Computed values

Formula; Symmetry; Method; Remark; Highest optical phonon frequency at Γ [cm^-1]
Cs4In2S5; P-1; r²SCAN+rVV10; without LO-TO splitting; 352